DFT results

With hybrid DFT (HSE06), we obtain for potassium disilicate (Cmme, orthorhombic) a theoretical least direct gap of 5.96 eV.
With hybrid DFT (HSE06), we obtain for CaFeP2O7 (P-1) a theoretical least direct gap of 4.20 eV.
Calculations on monoclinic MnSO₃·3H₂O with hybrid DFT (HSE06) yield a theoretical least direct gap of 6.22 eV.
Calculations on Na₃TlAs₂ (Ibam, orthorhombic) with hybrid DFT (HSE06) yield a theoretical least direct gap of 1.60 eV, a theoretical band gap with spin-orbit coupling of 1.58 eV and a theoretical least direct gap with spin-orbit coupling of 1.61 eV.
Calculations on CeSe₄Cl₆ (P-1, triclinic) with r²SCAN+rVV10 yield a theoretical least direct gap of 1.60 eV.
Calculations on Mg₂TcO₄ (Imm2, orthorhombic) with hybrid DFT (HSE06) yield a theoretical least direct gap of 3.24 eV.
With DFT (r2SCAN), we obtain for Al6C3N2 (R-3m) a theoretical least direct gap of 2.74 eV.
With DFT (r2SCAN), we obtain for Sr₂GaVO₆ (Fm-3m, cubic) a theoretical least direct gap of 1.81 eV.